Calculated properties

rhombohedral Ca₂Au₃Sn₂ (space group No. 166) by r²SCAN → orbital-resolved DOS at EF for Ca 3d (eV⁻¹ per Ca atom) 0.29, orbital-resolved DOS at EF for Au 5d (eV⁻¹ per Au atom) 0.088, orbital-resolved DOS at EF for Sn 5s (eV⁻¹ per Sn atom) 0.029, orbital-resolved DOS at EF for Sn 5p (eV⁻¹ per Sn atom) 0.50
orthorhombic Y₃O₄Br (space group No. 63), H interstitial defect by r²SCAN with HSE06 band edges (remark: further charges may be stable) → (+/-) transition level above the valence band 3.96 eV, (+/-) transition level below the conduction band 1.81 eV